Computed values

BaGaAlTe4 (space group P4/nbm), Te on Al's site, in the growth that favours it most
functional: r2SCAN+rVV10 with HSE06 band edges
formation energy with Fermi level at valence band top (charge +3): 1.23 eV
formation energy with Fermi level at valence band top (charge +1): 0.52 eV
formation energy with Fermi level at valence band top (charge -1): 2.94 eV

Sr5V3O12F (space group P63/m), O vacancy, site 6h at 0.53 0.13 0.25, in the growth that favours it most
functional: r2SCAN with HSE06 band edges
remark: further charges may be stable
formation energy with Fermi level at valence band top (charge +2): -6.53 eV
formation energy with Fermi level at valence band top (charge +1): -2.93 eV
formation energy with Fermi level at valence band top (charge 0): 1.08 eV

CN4Si2 (space group Aea2, orthorhombic), point defect Sn_C, reservoirs: phases into which the host would decompose
functional: r2SCAN with HSE06 band edges
remark: further charges may be stable
formation energy with Fermi level at valence band top (charge +3): 3.23 eV
formation energy with Fermi level at valence band top (charge +2): 2.92 eV
formation energy with Fermi level at valence band top (charge +1): 3.40 eV
formation energy with Fermi level at valence band top (charge 0): 4.32 eV
formation energy with Fermi level at valence band top (charge -1): 7.07 eV
formation energy with Fermi level at valence band top (charge -2): 10.74 eV

tetragonal HfO2, point defect Hf_i, at the chemical potential limit most favorable to the defect
functional: r2SCAN with HSE06 band edges
remark: further charges may be stable
formation energy with Fermi level at valence band top (charge +4): -12.86 eV
formation energy with Fermi level at valence band top (charge +3): -8.63 eV
formation energy with Fermi level at valence band top (charge +2): -4.40 eV
formation energy with Fermi level at valence band top (charge +1): 0.25 eV
formation energy with Fermi level at valence band top (charge 0): 4.93 eV

CuPt-ordered Ga0.5Al0.5As, point defect H_i, at the chemical potential limit most favorable to the defect
functional: r2SCAN with HSE06 band edges
formation energy with Fermi level at valence band top (charge +1): 1.35 eV
formation energy with Fermi level at valence band top (charge -1): 2.99 eV

AsCuGa2S2 (space group I-4m2, tetragonal), point defect Ga_Cu, at the chemical potential limit most favorable to the defect
functional: r2SCAN with HSE06 band edges
formation energy with Fermi level at valence band top (charge +2): -0.48 eV
formation energy with Fermi level at valence band top (charge +1): 0.61 eV
formation energy with Fermi level at valence band top (charge 0): 1.76 eV

sulvanite Cu3NbS4 (space group P-43m, cubic), point defect V_S, at the chemical potential limit most favorable to the defect
functional: r2SCAN with HSE06 band edges
remark: further charges may be stable
formation energy with Fermi level at valence band top (charge +1): 1.92 eV
formation energy with Fermi level at valence band top (charge 0): 3.19 eV
formation energy with Fermi level at valence band top (charge -1): 5.53 eV
formation energy with Fermi level at valence band top (charge -2): 8.53 eV

3R β-CCuNS, point defect Cu_i, reservoirs: phases into which the host would decompose
functional: r2SCAN with HSE06 band edges
formation energy with Fermi level at valence band top (charge +1): 1.01 eV
formation energy with Fermi level at valence band top (charge 0): 2.69 eV
formation energy with Fermi level at valence band top (charge -2): 5.30 eV
formation energy with Fermi level at valence band top (charge -3): 8.48 eV

BaAg2PdF6 (space group C2/m), Sr on Ag's site, in the growth that favours it most
functional: r2SCAN with HSE06 band edges
remark: further charges may be stable
formation energy with Fermi level at valence band top (charge +1): -0.05 eV
formation energy with Fermi level at valence band top (charge 0): 1.71 eV

wurtzite GaN (space group P63mc), Hf on Ga's site, in the growth that favours it most
functional: r2SCAN with HSE06 band edges
remark: further charges may be stable
formation energy with Fermi level at valence band top (charge +1): -1.25 eV
formation energy with Fermi level at valence band top (charge 0): 1.92 eV

Au2O3 (space group Fdd2, orthorhombic), point defect Au_i, reservoirs: phases into which the host would decompose
functional: r2SCAN with HSE06 band edges
formation energy with Fermi level at valence band top (charge +2): 1.06 eV
formation energy with Fermi level at valence band top (charge +1): 1.72 eV
formation energy with Fermi level at valence band top (charge 0): 3.59 eV

Mg3ZnSe4 (space group P-43m), interstitial Se, in the growth that favours it most
functional: r2SCAN+rVV10 with HSE06 band edges
formation energy with Fermi level at valence band top (charge -2): 6.71 eV

weberite Ca2O7Sb2, point defect V_Sb, 4d site at (0.25, 0.25, 0.75), at the chemical potential limit giving the lowest defect formation energy
functional: r2SCAN with HSE06 band edges
formation energy with Fermi level at valence band top (charge -5): 20.24 eV

tilasite (AsCaFMgO4), point defect V_Mg, at the chemical potential limit most favorable to the defect
functional: r2SCAN with HSE06 band edges
formation energy with Fermi level at valence band top (charge -2): 8.88 eV

Ag2HgI4 (space group P-42m), Na on Hg's site, in equilibrium with the phases into which the crystal would decompose
functional: r2SCAN+rVV10 with HSE06 band edges
remark: further charges may be stable
formation energy with Fermi level at valence band top (charge 0): 1.62 eV
formation energy with Fermi level at valence band top (charge -1): 1.67 eV

I3O9Sm (space group P2_1/c, monoclinic), point defect Cl_O, Wyckoff 4e, x = 0.36, y = 0.66, z = 0.05, equilibrated with the competing phases the compound would decompose into
functional: r2SCAN with HSE06 band edges
formation energy with Fermi level at valence band top (charge +1): -0.03 eV
formation energy with Fermi level at valence band top (charge -1): 5.04 eV

ordered Ga0.5Al0.5Sb (space group I-42d, tetragonal), point defect Al_Ga, at the chemical potential limit most favorable to the defect
functional: r2SCAN+rVV10 with HSE06 band edges
formation energy with Fermi level at valence band top (charge 0): 0.01 eV

ordered Ga0.75Al0.25P (space group I-42m, tetragonal), point defect Cr_Ga, Wyck. 2a, frac. coords. 0 0 0, most defect-favoring growth limit
functional: r2SCAN with HSE06 band edges
formation energy with Fermi level at valence band top (charge +1): 0.86 eV
formation energy with Fermi level at valence band top (charge 0): 1.50 eV
formation energy with Fermi level at valence band top (charge -1): 2.86 eV
formation energy with Fermi level at valence band top (charge -2): 4.95 eV

ordered Cd0.5Zn0.5Se (space group I-42d, tetragonal), point defect V_Cd, at the chemical potential limit most favorable to the defect
functional: r2SCAN+rVV10 with HSE06 band edges
remark: further charges may be stable
formation energy with Fermi level at valence band top (charge +2): 1.58 eV
formation energy with Fermi level at valence band top (charge +1): 2.60 eV
formation energy with Fermi level at valence band top (charge 0): 2.28 eV
formation energy with Fermi level at valence band top (charge -1): 2.48 eV
formation energy with Fermi level at valence band top (charge -2): 3.40 eV

O4SnTi (space group Cm, monoclinic), point defect Sn_Ti, Wyck. 2a, frac. coords. 0 0 0, most defect-favoring growth limit
functional: r2SCAN with HSE06 band edges
remark: Its formation energy is below zero at every Fermi level, so either the crystal takes up this defect in bulk, or a competing phase that would limit it isn't listed
formation energy with Fermi level at valence band top (charge 0): -0.11 eV

RuSi4P4 (space group P1), As on P's site, site 1a at 0.34 0.23 0.76, in the growth that favours it most
functional: r2SCAN with HSE06 band edges
formation energy with Fermi level at valence band top (charge 0): 0.10 eV
formation energy with Fermi level at valence band top (charge -2): 5.25 eV

BCaGaO4 (space group Ccc2, orthorhombic), point defect V_O, Wyckoff 8d, x = 0.15, y = 0.37, z = 0.73, optimal growth conditions for forming this defect
functional: r2SCAN with HSE06 band edges
remark: further charges may be stable
formation energy with Fermi level at valence band top (charge +2): -4.72 eV
formation energy with Fermi level at valence band top (charge +1): -0.62 eV
formation energy with Fermi level at valence band top (charge 0): 1.77 eV

ordered Mg0.5Zn0.5Se (space group Pmn2_1, orthorhombic), point defect Se_Zn, at the chemical potential limit most favorable to the defect
functional: r2SCAN+rVV10 with HSE06 band edges
formation energy with Fermi level at valence band top (charge +2): 0.63 eV
formation energy with Fermi level at valence band top (charge +1): 0.90 eV
formation energy with Fermi level at valence band top (charge 0): 1.59 eV
formation energy with Fermi level at valence band top (charge -1): 3.48 eV
formation energy with Fermi level at valence band top (charge -2): 5.46 eV

Ag2InO4Sc (space group P-3m1, trigonal), point defect Mg_In, reservoirs: phases into which the host would decompose
functional: r2SCAN with HSE06 band edges
remark: further charges may be stable
formation energy with Fermi level at valence band top (charge -1): 1.40 eV